With r2SCAN, we obtain for magnesium tetraphosphide (#14) a total spin moment per formula unit of 0.00 μB. With HSE12s, we obtain for ZnMoF6 (R-3) a magnetic moment of 2.0 μB/formula unit. Calculations on Pa2BaO6 (#225) with r2SCAN yield a magnetic moment of 0.00 μB/formula unit. With PBEsol+SOC, we obtain for CoPt8 (I4/mmm) a total magnetic moment per formula unit of 3.71 μB. With r2SCAN, we obtain for SnPb2In8 (#12) a magnetic moment of 0.00 μB per formula unit. Calculations on Zn2Cu2Cs3Te7 (#12) with r²SCAN+rVV10 yield a total magnetic moment of 0.00 μB per formula unit. Calculations on Mn6ZnGeN2 (P4/mmm) with HSE06 yield a magnetic moment per formula unit of 7.65 μB. Calculations on AlLaSr2O5 (#46) with r²SCAN+rVV10 yield a magnetic moment per formula unit of 0.00 μB. Calculations on N3S3F3 (R-3) with r²SCAN+D4 yield a total spin moment of 0.00 μB per formula unit. With r2SCAN, we obtain for PtMgNaSi (#186) a magnetic moment of 0.00 μB per formula unit. With r²SCAN+U, we obtain for NpSr2Rb3O6 (#12) a total spin moment per formula unit of 2.00 μB. With PBE+U, we obtain for Fe4Cr3SrO12 (#204) (remark: another spin order may be lower) a net magnetic moment per f.u. of 10.0 μB. With r2SCAN, we obtain for W3Pb (P4/mmm) a magnetic moment of 0.00 μB per formula unit. Calculations on Zr2CTe2 (#166) with r²SCAN+rVV10 yield a M_tot of 0.00 μB per formula unit. Calculations on Ni3Pt3Co2 (#47) with PBE yield a magnetic moment of 7.03 μB per formula unit. Calculations on CoMn (#123) with HSE06 (remark: not the ground state; doubtful) yield a magnetic moment of 1.6 μB per formula unit.